Within AM05, AuAgSn (P4/nmm) is found to have a unit cell volume (Z = 2) of 118.1 Å³.

Ag2Pt2Zn (I4/mmm) was studied in optB86b-vdW, where its unit cell volume equals 155.7 Å³ and its number of atoms in the cell equals 10.